Computed values

According to r2SCAN with HSE06 band edges, a vanadium dopant on a zinc site in rhombohedral ZnGa4As4S (R3m) has a transition level above valence band (+1/0) of 0.38 eV and a transition level below conduction band (+1/0) of 1.04 eV.
At the PBE0 level, a Ti_Ga-Zn_Ga pair in β-gallium oxide (C2/m) shows a transition level above valence band (+2/+1) of 0.69 eV, a transition level above valence band (+1/0) of 0.98 eV and a transition level above valence band (0/-1) of 4.46 eV.
At the DFT-HSE06 level, Ho_Ba in orthorhombic BaSnS3 (Pnma) (remark: further charges may be stable; 4f levels left out) shows a transition level above valence band (+1/0) of 1.65 eV and a transition level below conduction band (+1/0) of 0.04 eV.
According to DFT-r2SCAN, Cl on Te's site next to a vacancy of Te in zinc-blende CdTe (F-43m) (remark: the host may rearrange around Cl_Te–v_Te(+1); the host may rearrange around Cl_Te–v_Te(-1)) has a transition level above valence band (+1/-1) of 1.08 eV.